Computed values

With r²SCAN, we obtain for tetragonal La2MgCo (P4/mmm) a net magnetization of 0.11 T and a spin polarization ratio at the Fermi level of 1 %. Calculations on monoclinic Mg3Zn3S2Se4 (Cm) (under uniaxial strain of +1% in the [010] direction) with HSE yield a softest optical mode frequency at q = 0 (negative if unstable) of 55.01 1/cm. Calculations on HfLuOxNy glass (Hf:Lu = 68:32, O:N = 50:50) with r2SCAN+rVV10 (remark: a learned potential made the glass) yield an isochoric specific heat capacity from harmonic phonons at 100 K of 0.111 kJ/(kg K), an isochoric specific heat capacity from harmonic phonons at 150 K of 0.156 kJ/(kg K), an isochoric specific heat capacity from harmonic phonons at 200 K of 0.192 kJ/(kg K), an isochoric specific heat capacity from harmonic phonons at 250 K of 0.219 kJ/(kg K), an isochoric specific heat capacity from harmonic phonons at room temperature of 0.239 kJ/(kg K) and an isochoric specific heat capacity from harmonic phonons at 400 K of 0.264 kJ/(kg K). With r2SCAN+rVV10 with HSE06 band edges, we obtain for F-43m InSb(110) on P-43m Cu3NbSe4(110) a valence band step from the substrate to the film of 0.939 eV and a conduction band step from the substrate to the film of -1.12 eV. Calculations on monoclinic InSeI (C2/m) with HSE06+D3 yield a softest optical mode frequency at q = 0 (negative if unstable) of 24.14 1/cm. Calculations on TaIrNi4 (F-43m) with MS-PBEl yield a near-Fermi-level density of states (DOS, window half-width ≈ 0.4 eV) of 0.979 states/eV per atom. With r²SCAN, we obtain for trigonal ZnRhTeO6 (P-31c) a density of 6.51 g/cc. Calculations on y-Y2Si2O7 with ensemble Monte Carlo (on r2SCAN's valleys corrected by HSE06) yield a percentage fall in electron velocity from its maximum on doubling the field of 42 %, a maximum electron drift velocity of 1.61 10⁷ cm/s, an electric field to reach 90% of the maximum electron drift velocity of 520 kV/cm, a μe along the field (Monte Carlo) of 82 cm²/(V s), an electric field at peak electron drift velocity of 770 kV/cm and an electron ⟨E⟩ at 300 kV/cm of 0.071 eV. With r2SCAN+rVV10, we obtain for Cs2MnVSe4 (Fddd) a Vzz(Se) of 1.25 ×10²¹ V/m² and an asymmetry parameter of the electric field gradient at Se of 0.87. Calculations on tetragonal Cs4Ge3Br10 (I4/mmm) with r2SCAN+rVV10 yield a splitting of the top two valence bands of 0.45 eV. With r²SCAN, we obtain for orthorhombic Y3Mg2RhIr2In (Amm2) a real part of the dielectric function at 633 nm of -2.2 and an imaginary permittivity ε″ at 633 nm of 19. Calculations on orthorhombic La4GaSn3 (Pmm2) with vdW-DF-cx yield a near-Fermi-level density of states (DOS, window half-width ≈ 0.4 eV) of 0.863 states/eV per atom. With r²SCAN, we obtain for monoclinic Lu2ZnO4 (C2/m) (T/K = 300) a size of cubic forces relative to harmonic forces in per cent for classical thermal motion of 15, a percentage share of four-phonon interactions in the scattering of heat-conducting phonons of 22 and a coherences' conductivity κC as a percentage of total lattice thermal conductivity of 13. Calculations on orthorhombic Ti6Pd5Al (Immm) with r²SCAN yield an E_form of -0.53 eV/atom. With r2SCAN with HSE06 band edges, we obtain for P incorporated on the Si sublattice (P_Si) in orthorhombic MgSi2B12 (Pnma) (4c lattice site at (0.42, 0.25, 0.1) in reduced coordinates) a trap level Et − Ev (+1/0) of 2.55 eV and a trap depth Ec − Et (+1/0) of 0.09 eV. Calculations on an As vacancy defect (Vac_As) in orthorhombic Ca5Ga2As6 (Pbam) (Wyckoff position 4h (0.02, 0.41, 0.5)) with r2SCAN with HSE06 band edges yield a zero-phonon line for electron capture in charge state +1 of 0.36 eV and a classical activation energy for non-radiative electron capture by a centre of charge +1 of 0.00 eV.